crystal & space group & functional & cell volume V [Å³] & number of formula units Z \\
\hline
Ag5SbS4 & Cmc21 & HSEsol & 818.8 & 4 \\